Computed values

crystal; symmetry; case; experiment; functional; remark; total magnetic moment per atom [μB/atom]
cubic Cu4ZrTe4; P-43m; -; -; r²SCAN+rVV10; -; 0.0
CuCd(SeO3)2; P21/c; -; -; r²SCAN0; in its own antiferromagnetic order; 0.0
tetragonal CoNiGa2; P4/mmm; P4/mmm configuration, 11% heteroatomic pairs; -; rev-vdW-DF2; -; 0.0
SrFeAlSe4; P4/nbm; -; -; AM05; -; 0.7
monoclinic Na3Ta7N12; C2/m; -; -; r2SCAN; -; 0.0
La7Pd2S2; Imm2; -; -; r2SCAN; -; 0.0
orthorhombic Co (cobalt); Cmcm; in the ferromagnetic phase; Co (α): saturation moment per atom 1.71 μB; PBEsol; -; 1.6
Cu2MnAl Heusler alloy; Fm-3m; -; saturation moment per atom 1.03 μB (L21, spontaneous magnetisation at 4.2 or 5 K); r2SCAN; -; 0.9